CaMo5O8 in P2_1/c, monoclinic by r2SCAN+U -> magnetic moment 0.00 μB/formula unit
MnCoB2 in I-4m2 by r²SCAN (remark: another spin order may be lower) -> magnetic moment per formula unit 2.05 μB